DFT results

| formula | space group | case | functional | remark | result |
|---|---|---|---|---|---|
| hafnium tantalum carbide HfTa3C4 | Pm-3m | - | DFT (PBE) | doubtful | energy of mixing from TaC and HfC in the Fm-3m structure -17.90 meV/atom |
| barium lead titanium oxide Ba2PbTiO6 | R-3m | - | r2SCAN meta-GGA | - | calculated band gap 1.6 eV |
| GaBP2 | P3m1 | +3% biaxial strain in the (0001) plane | MS2 | - | volume 17 Å³ per atom |
| KRh2B2H | P4/mmm | - | r2SCAN meta-GGA | - | density 4.92 g/cm³; energy above competing phases 53 meV/atom; cohesive energy 4.74 eV/atom; states at Fermi level 0.09 per eV per atom |
| intermetallic Li6Mg3Bi4 | R3m | - | r2SCAN meta-GGA | - | volume 24 Å³ per atom |
| cesium calcium chloride | I4/mcm | - | r²SCAN+rVV10 | - | formation energy -2.7 eV per atom |
| ordered Zn0.75Cd0.25O | Pm-3m | - | DFT (PBEsol) | - | volume 11 Å³ per atom |
| Sr2GaOsO6 | P4/mmm | - | HSE06 hybrid DFT | - | magnetic moment 0.0 μB per atom |